Simulation summary

According to r²SCAN, MgZnBe6O8 (I-4m2) has a volumetric mass density of 3.56 g/cc, a signed distance to the hull of all other phases (positive above) of 108 meV/atom and an atomization energy per atom of 5.75 eV atom⁻¹. According to r²SCAN, non-crystalline W-B-Ti (40 at.% B and 10 at.% Ti, balance W) (remark: a learned potential made the glass) has a specific mass of 13.8 g/cc. According to r²SCAN, AcGaN<sub>2</sub> (P2<sub>1</sub>2<sub>1</sub>2<sub>1</sub>, no. 19) has a volumetric mass density of 8.77 g/cc, a signed distance to the hull of all other phases (positive above) of 143 meV/atom and an atomization energy per atom of 4.87 eV atom⁻¹. At the r²SCAN+rVV10 level, non-crystalline Se-As (20 at.% As, balance Se) (remark: a learned potential made the glass) shows a specific mass of 4.28 g/cc. According to r²SCAN, Ba<sub>2</sub>TaO<sub>4</sub> (I4/mmm, no. 139) has a volumetric mass density of 7.70 g/cc, an atomization energy per atom of 6.39 eV atom⁻¹ and a density of states at the Fermi energy of 0.29 per eV per atom. At the r²SCAN level, W<sub>2</sub>BeB (Amm2, no. 38) shows a volumetric mass density of 14.90 g/cc, a signed distance to the hull of all other phases (positive above) of -52 meV/atom, an atomization energy per atom of 6.86 eV atom⁻¹ and a density of states at the Fermi energy of 0.37 per eV per atom. At the r²SCAN level, NbIr<sub>3</sub>Zn<sub>2</sub> (P-3m1, no. 164) shows a volumetric mass density of 15.10 g/cc, a signed distance to the hull of all other phases (positive above) of 94 meV/atom, an atomization energy per atom of 5.54 eV atom⁻¹ and a density of states at the Fermi energy of 0.47 per eV per atom. At the r²SCAN+rVV10 level, ZIS (R3m, no. 160) shows a volumetric mass density of 4.42 g/cc, a signed distance to the hull of all other phases (positive above) of 78 meV/atom and an atomization energy per atom of 3.51 eV atom⁻¹. As measured, ZnIn2S4 ((III)a layered polytype, R3m) has a density of 4.42 g/cm³. According to r²SCAN, a-Zr<sub>0.57</sub>W<sub>0.22</sub>Si<sub>0.21</sub> (remark: a learned potential made the glass) has a gravimetric density of 8.343 g/cc, an average coordination number Z of 12.127, an average nearest-neighbor bond length of 3.036 angstrom and a formation energy relative to the pure elements of -0.205 eV atom⁻¹. At the r²SCAN+D3(BJ) level, Zr<sub>2</sub>TiS<sub>2</sub>Se<sub>4</sub> (C2/m, no. 12) shows a volumetric mass density of 4.800 g/cc, a mean distance to the closest neighbouring atom of 2.561 angstrom, a length of lattice vector a of 19.09 angstrom, a unit cell dimension b of 3.674 angstrom, a c of 6.022 angstrom and a β (conventional cell) of 90.09 °. According to r²SCAN, Ba<sub>2</sub>CaRuO<sub>6</sub> (Fm-3m, no. 225) has a volumetric mass density of 5.85 g/cc. At the HSE level, HgCd4Se5 (I-4) shows a volumetric mass density of 5.966 g/cc, a mean distance to the closest neighbouring atom of 2.661 angstrom, a length of lattice vector a of 9.725 angstrom, a c of 6.151 angstrom and a mean Hg-site bond distance (CN = 4) of 2.675 angstrom.